DFT results

## Ge3SnS3Se in R3m
PET-OMAD-S (machine-learned potential) results
conventional cell volume (hexagonal axes): 505.3 Å³
number of atoms in the cell: 24

## orthorhombic DyNiSn in Pnma, No. 62
DFT-r2SCAN results
cell volume V: 240.7 Å³
number of formula units Z: 4

## monoclinic Ba3Ga2 in C2/c, No. 15
DFT-r2SCAN results
conventional cell volume: 739.0 Å³
number of formula units Z: 4

## triclinic Ge2Bi5 in P-1, No. 2
r2SCAN+rVV10 results
cell volume: 1803 Å³
number of formula units Z: 8

## orthorhombic ZrSnS3 in Pnma, No. 62
DFT (LDA) results
unit cell volume (20 atoms): 444.8 Å³

## orthorhombic Fe3CoNi2 in Pmmm, No. 47
CHGNet 0.3.0 (machine-learned potential) results
unit cell volume: 67.43 Å³
number of atoms in the cell: 6

## rhombohedral Ga2SeS in R3m, No. 160
MACE-MPA-0+D3(BJ) (machine-learned potential) results
unit-cell volume (hexagonal axes): 284.4 Å³
number of formula units Z: 3

## RhAsS in P213
DFT-r2SCAN results
unit-cell volume (12 atoms): 195.9 Å³

## Ba2GeSe4 in P21/m
DFT-r2SCAN results
volume of the conventional unit cell: 442.4 Å³
number of atoms in the cell: 14
volume per atom: 31.60 Å³

## trigonal Al6P2AsSb3 in P3m1, No. 156
DFT-PBEsol results
conventional cell volume: 299.9 Å³
number of formula units Z: 1

## tetragonal Ba3Sc2O5Te in P4/mmm, No. 123
DFT-r2SCAN results
unit cell volume: 209.8 Å³
number of atoms in the cell: 11
volume per atom: 19.07 Å³

## hexagonal HfIrAs in P6_3mc, No. 186
DFT-PBE results
unit-cell volume (Z = 2): 106.7 Å³

## tetragonal SrMn2C2 in I4/mmm, No. 139
DFT-PBEsol results
remark: doubtful: it relaxed to a cell whose proportions differ from the given one's by over 8%
unit cell volume (10 atoms): 130.6 Å³

## tetragonal KPbNbTcO6 in P4/nmm, No. 129
DFT-r2SCAN results
unit cell volume: 254.6 Å³
number of formula units Z: 2

## trigonal LiBTe2 in P3m1, No. 156
DFT (LDA) results
unit cell volume (4 atoms): 88.47 Å³

## orthorhombic Sc8BiSbTe6 in Immm, No. 71
SevenNet-l3i5 (machine-learned potential) results
unit cell volume: 820.8 Å³
number of formula units Z: 2
volume per atom: 25.65 Å³

## hcp niobium
MACE-MPA-0 (machine-learned potential) results
unit-cell volume: 37.60 Å³
number of atoms in the cell: 2

## CdSiPAs in I212121
DFT (LDA) results
cell volume V (16 atoms): 348.9 Å³
volume per atom: 21.81 Å³

## Mg3ZnSi2 in Pn-3m
DFT-PBEsol results
conventional cell volume: 239.0 Å³
number of atoms in the cell: 12

## ZnGeS3 in R-3
r2SCAN+D3(BJ) results
volume of the unit cell (hexagonal axes): 568.4 Å³
number of formula units Z: 6

## hexagonal Hf6PdGa2 in P-62m, No. 189
DFT-PBEsol results
unit cell volume: 174.6 Å³
number of atoms in the cell: 9
volume per atom: 19.40 Å³

## cubic ScCu4Al in F-43m, No. 216
DFT-r2SCAN results
volume of the conventional unit cell: 327.4 Å³
number of formula units Z: 4

## trigonal Mo3PN4 in P-31m, No. 162
r2SCAN+rVV10 results
unit-cell volume (Z = 6): 539.5 Å³
volume per atom: 11.24 Å³

## cubic copper(I) vanadate (Cu3VO4) in P-43n, No. 218
DFT-r2SCAN results
unit-cell volume (16 atoms): 172.6 Å³